r²SCAN+U predicts that orthorhombic CaMn$_2$O$_6$Y (Pmn2$_1$, No. 31) has a resistivity × MFP, worst axis of 45.4 ×10⁻¹⁶ Ω m² and a spin polarization of the current of 100 %. DFT-r2SCAN predicts that Sc3Au4Zn2In2 (P-3m1) has a resistivity × MFP, worst axis of 16.7 ×10⁻¹⁶ Ω m². DFT-r2SCAN predicts that TaCu3Zn2 (P4/mmm) has a resistivity × MFP, worst axis of 18.3 ×10⁻¹⁶ Ω m². DFT-r2SCAN gives CaRh6GeAs3 (P-6m2) a resistivity × MFP, worst axis of 23.0 ×10⁻¹⁶ Ω m². DFT-r2SCAN predicts that monoclinic Cu$_7$Ge$_3$ (C2/m, No. 12) has a resistivity × MFP, worst axis of 10.8 ×10⁻¹⁶ Ω m². DFT-r2SCAN gives monoclinic In$_5$La$_5$Zn$_2$ (C2/m, No. 12) a resistivity × MFP, worst axis of 60.3 ×10⁻¹⁶ Ω m². DFT-r2SCAN predicts that La8RuAu2C (P-1) has a resistivity × MFP, worst axis of 41.8 ×10⁻¹⁶ Ω m² and a spin polarization of the current of -8 %. DFT-r2SCAN gives orthorhombic InLaNi$_4$ (Cmmm, No. 65) a resistivity × MFP, worst axis of 18.7 ×10⁻¹⁶ Ω m².